Calculated properties

Y5Rh2In4 in Pbam, (110) slab, terminated by half a layer of In, with Rh beneath and, on the other side, terminated by half a layer of In, with In beneath by DFT-r2SCAN -> mean surface energy 1.20 J/m², mean tensile surface stress averaged over directions 0.5 N/m
MgMnRh4Ga2 in P4/mmm, (101) slab, terminated by half a layer of Rh, with MgMn beneath and, on the other side, terminated by half a layer of Rh, with 2 Ga beneath by DFT-r2SCAN -> mean surface energy 2.25 J/m², mean tensile surface stress averaged over directions 1.7 N/m
Zr6MnGe2 in P-62m, (0001) slab, Zr3Ge2-terminated, with Zr3Mn beneath and, on the other side, Zr3Mn-terminated, with Zr3Ge2 beneath by DFT-r2SCAN -> mean surface energy 1.74 J/m², mean tensile surface stress averaged over directions 1.6 N/m
Zr3Au2Al in Fd-3m, (110) surface, ending in Zr2Au2Al over Au and, on the other side, ending in Au over 2 Zr by DFT-r2SCAN -> mean surface energy 1.73 J/m², mean tensile surface stress averaged over directions 1.6 N/m